compound & symmetry & method & remark & result \\
\hline
ZrNi2Zn20 & Fd-3m, #227 & r2SCAN meta-GGA & - & C11 174 GPa; C12 82.1 GPa; C44 66.1 GPa \\
Ca8Ir2Cu & Cm & r2SCAN meta-GGA & - & C11 64.7 GPa; C12 17.2 GPa; C13 16.3 GPa; C22 63.3 GPa; C23 20.5 GPa; C33 45.2 GPa \\
Nb3Si & I-4, #82 & r2SCAN meta-GGA & - & C11 240 GPa; C12 170 GPa; C13 135 GPa; C33 311 GPa; C44 72.2 GPa; C66 97.7 GPa \\
ErOsB2 & Pnma & r2SCAN meta-GGA & - & C44 180 GPa; C55 158 GPa; C66 107 GPa \\
HfRu3C & Pm-3m, #221 & r2SCAN meta-GGA & - & C11 560 GPa; C12 147 GPa; C44 157 GPa \\
Y3MnTe & P21/m & r2SCAN+rVV10 & - & C11 94.8 GPa; C12 37.6 GPa; C13 35.3 GPa; C22 95.5 GPa; C23 43.0 GPa; C33 93.5 GPa \\
Y2FeCuC & P4/mmm & r2SCAN meta-GGA & - & C11 214 GPa; C12 37.5 GPa; C13 29.6 GPa; C33 278 GPa; C44 37.5 GPa; C66 40.9 GPa \\
Mg3Rh2Cu & Cmmm & r2SCAN meta-GGA & - & C44 79.3 GPa; C55 78.6 GPa; C66 41.4 GPa \\
rock-salt ScAs & - & r2SCAN meta-GGA & - & C11 205 GPa; C12 35.7 GPa; C44 49.3 GPa \\
Co3Te4 & C2/m, #12 & r2SCAN meta-GGA & - & C46 0.3 GPa \\
AgGa2Al & R3m & r2SCAN meta-GGA & elastically unstable & C11 81.2 GPa; C12 67.1 GPa; C13 78.5 GPa; C33 105 GPa; C44 12.3 GPa; C14 -12.9 GPa \\
AgAsO2 & C2 & r2SCAN meta-GGA & - & C44 19.8 GPa; C55 14.8 GPa; C66 19.0 GPa; C15 13.8 GPa; C25 2.6 GPa; C35 0.1 GPa \\
MgPd2PtO6 & Cmmm & r2SCAN meta-GGA & - & C44 30.0 GPa; C55 69.2 GPa; C66 112 GPa \\
La2CuAlS5 & Cmc21, #36 & r2SCAN meta-GGA & - & C11 158 GPa; C12 51.1 GPa; C13 59.8 GPa; C22 87.7 GPa; C23 45.8 GPa; C33 120 GPa \\
LuCoSi & Pnma, #62 & r2SCAN meta-GGA & - & C11 236 GPa; C12 46.4 GPa; C13 84.1 GPa; C22 235 GPa; C23 94.4 GPa; C33 174 GPa \\
ZrAsTe & Immm, #71 & r2SCAN meta-GGA & - & C44 37.5 GPa; C55 85.6 GPa; C66 35.0 GPa \\